First-principles data

orthorhombic strontium aluminum sulfide SrAl2S4 (space group #66) by HSE06 with spin-orbit coupling where it matters, at 300 K -> HSE06 hole DOS mass 2.94 m₀
hexagonal ordered Ga0.5Al0.5As (space group #186) by HSE06 with spin-orbit coupling where it matters, at 300 K -> HSE06 hole DOS mass 0.46 m₀